First-principles data

crystal, space group, system, functional, volume change [%]
V5Mo2, "I4/mmm, no. 139", external pressure of 5 GPa, r²SCAN, -2.200
Cd5SSe3Te, R3m, at 4 GPa, HSE06, -6.755
krypton (Kr), "P6_3/mmc, no. 194", external pressure of 0.5 GPa, HSE06+D3, -15.53
CaAg2S2, "P-3m1, no. 164", external pressure of 5 GPa, HSE06, -6.653
Ba4Zr3TiO12, "P4/mmm, no. 123", external pressure of 2 GPa, r²SCAN, -1.159